First-principles data

Formula, Symmetry, Theory, Result
monoclinic CaLa2CeN4, C2/m, r²SCAN, cell volume V (16 atoms) 274.7 Å³
monoclinic Ge2Sb2S5, Cm, PET-OMat-S (machine-learned potential), cell volume V 438.7 Å³; number of formula units Z 2
NaMgSb, F-43m, PET-OMat-S (machine-learned potential), unit cell volume (Z = 4) 341.9 Å³
In3AlN4, Pmn21, r²SCAN, unit cell volume 225.4 Å³; number of formula units Z 2
cubic K4MnCl6, Im-3m, r²SCAN+U+rVV10, conventional cell volume 678.9 Å³; number of atoms in the cell 22
hexagonal K2NbVS4, P-6m2, PBEsol, unit cell volume 150.2 Å³; number of formula units Z 1
monoclinic Cr2Te3Se, P2_1, r²SCAN, unit cell volume 289.9 Å³; number of formula units Z 2; volume per atom 24.16 Å³
orthorhombic Li7SbS2, Imm2, r²SCAN+rVV10, conventional cell volume 330.2 Å³; number of formula units Z 2; volume per atom 16.51 Å³